Calculated properties

| Compound | Space group | Functional | Result |
|---|---|---|---|
| Ca5Zr3Nb2C4O6 | R-3m | r²SCAN | unit cell volume (hexagonal axes, Z = 3) 768.6 Å³ |
| cubic LiScAuGa | F-43m | GGA-PBEsol | unit cell volume (Z = 4) 254.7 Å³ |
| orthorhombic Hf2ZrPtAu2Al3 | Amm2 | r²SCAN | conventional cell volume 323.6 Å³; number of atoms in the cell 18 |
| Ta2Fe3Al | P4/mmm | r²SCAN | unit cell volume (Z = 1) 80.18 Å³ |
| monoclinic LiLaMgAlN3 | C2/m | HSE | volume of the conventional unit cell 360.9 Å³; number of formula units Z 4 |
| trigonal Cu5C3N | P3m1 | r²SCAN+rVV10 | cell volume V (9 atoms) 80.28 Å³ |
| tetragonal LaTc2P2 | I4/mmm | r²SCAN | cell volume 178.6 Å³; number of atoms in the cell 10; volume per atom 17.86 Å³ |
| hexagonal GaAl2P3 | P63mc | r²SCAN | unit-cell volume 245.7 Å³; number of formula units Z 2; volume per atom 20.47 Å³ |